DFT results

Compound  Space group  Method  Result
PdNa2O2  Cmc21  r2SCAN0  calculated min. direct gap 5.025 eV
Al9Ag2Ba3  Immm  r²SCAN  single-crystal elastic constant C44 46.5 GPa; single-crystal elastic constant C55 32.3 GPa; single-crystal elastic constant C66 53.9 GPa
InB2  P6/mmm  LDA  calculated bandgap 0.00 eV
AcZn2VN4  I-42m  r²SCAN  energy separation between the two highest valence bands 0.67 eV